{"compound": "Zr2TaTe6", "space_group": "C2/m", "method": "rev-vdW-DF2", "unit cell volume (18 atoms) [Å³]": 516.1}
{"compound": "SbSO", "space_group": "I4/mmm", "method": "PBEsol", "unit cell volume [Å³]": 205.5, "number of atoms in the cell": 12}
{"compound": "Ga3AlAs2Sb2", "space_group": "P3m1", "method": "r2SCAN", "unit cell volume [Å³]": 206.2, "number of formula units Z": 1}
{"compound": "Hg3Ti5Br10", "space_group": "Cm", "method": "rev-vdW-DF2", "unit cell volume [Å³]": 1003, "number of atoms in the cell": 36}
{"compound": "Rh7Bi4S4", "space_group": "C2/m", "method": "r2SCAN", "unit cell volume [Å³]": 577.2, "number of formula units Z": 2}
{"compound": "Ba4GaSi3", "space_group": "Pmm2", "method": "r2SCAN", "unit cell volume (Z = 1) [Å³]": 261.4}
{"compound": "Ir3GaC", "space_group": "Pm-3m", "method": "MACE-MPA-0 (machine-learned potential)", "unit cell volume (5 atoms) [Å³]": 67.15, "volume per atom [Å³]": 13.43}
{"compound": "ScSe", "space_group": "Cmcm", "method": "r²SCAN+rVV10", "unit cell volume [Å³]": 179.4, "number of atoms in the cell": 8, "volume per atom [Å³]": 22.42}
{"compound": "Tl3Y2BiSe6", "space_group": "C2/m", "method": "r²SCAN+rVV10", "unit cell volume [Å³]": 694.1, "number of atoms in the cell": 24}
{"compound": "RuNbO4", "space_group": "I-4m2", "method": "PBEsol", "unit cell volume (Z = 2) [Å³]": 140.9}
{"compound": "NiF2", "space_group": "Pbcn", "method": "r²SCAN+U", "unit cell volume [Å³]": 131.4, "number of formula units Z": 4}
{"compound": "Y6Si2Bi", "space_group": "Immm", "method": "r2SCAN", "unit cell volume (36 atoms) [Å³]": 963.4, "volume per atom [Å³]": 26.76}
{"compound": "Fe2NbGa", "space_group": "P4/mmm", "method": "r2SCAN", "unit cell volume (Z = 1) [Å³]": 54.56}
{"compound": "Ta5Ru", "space_group": "Cmmm", "method": "PET-OMat-S (machine-learned potential)", "unit cell volume [Å³]": 208.8, "number of formula units Z": 2, "volume per atom [Å³]": 17.40}
{"compound": "ZnPb", "space_group": "R-3m", "method": "PET-OMAD-S (machine-learned potential)", "remark": "doubtful: it relaxed to a cell whose proportions differ from the given one's by over 8%", "unit cell volume (hexagonal axes, 6 atoms) [Å³]": 141.2}
{"compound": "monoclinic ZrO2", "method": "rigid-ion Morse (force field)", "unit cell volume (Z = 4) [Å³]": 141.6}
{"compound": "CaNbO2N", "space_group": "Cc", "method": "r²SCAN+rVV10", "unit cell volume [Å³]": 251.2, "number of formula units Z": 4}
{"compound": "RaMgGe", "space_group": "P4/nmm", "method": "r2SCAN", "unit cell volume [Å³]": 182.9, "number of formula units Z": 2, "volume per atom [Å³]": 30.49}
{"compound": "FeAlN2O8", "space_group": "C2", "method": "PBE", "unit cell volume (24 atoms) [Å³]": 271.7}
{"compound": "La6CN2", "space_group": "P-1", "method": "PBEsol", "unit cell volume (Z = 1) [Å³]": 230.7}
{"compound": "CeBr3Cl", "space_group": "Imma", "method": "r²SCAN+rVV10", "unit cell volume (Z = 4) [Å³]": 669.8}
{"compound": "Fe2AlGe", "space_group": "P4/mmm", "method": "PET-OMat-S (machine-learned potential)", "unit cell volume (4 atoms) [Å³]": 46.95}
{"compound": "LaAuSb2", "space_group": "P4/nmm", "method": "r2SCAN", "unit cell volume [Å³]": 212.1, "number of atoms in the cell": 8}
{"compound": "MgSc2O4", "space_group": "Fd-3m", "method": "HSE06", "unit cell volume (56 atoms) [Å³]": 668.1, "volume per atom [Å³]": 11.93}